Calculated properties

* PdZr2Hf [Cmcm]: DFT-PBEsol bulk modulus 119 GPa
* AsSCl [P3m1]: MVS calculated minimum vertical band gap 1.837 eV
* Ga2CuHf [Cmcm]: DFT-r2SCAN density of states at the Fermi level with spin-orbit coupling 0.43 per eV per atom
* PtCs2F4Cl2 [I4/mmm]: DFT-PBEsol mh* (harmonic average over directions) 2.450 m_0, GH 6.77 GPa, VRH Young's modulus 17.26 GPa, elastic stiffness constant C11 36.15 GPa, elastic stiffness constant C12 9.09 GPa
* Pd5Sr2Ge4 [Cmce]: DFT-r2SCAN modulus of the germanium nuclear quadrupole coupling e²Qq/h 45.7 MHz, frequency of the uppermost Ge NQR line 7.57 MHz
* C12H10MgO5S [C2/c], vacant magnesium site, reservoirs: phases into which the host would decompose: r2SCAN+rVV10 with HSE06 band edges (remark: further charges may be stable) E_form at the VBM (q = -2) 7.56 eV
* C3F3BrN2S3 [P2_1/m]: rVV10 calculated band gap 1.39 eV
* Ti2TaP [Cmcm]: DFT-r2SCAN volume 15.4 Å³ per atom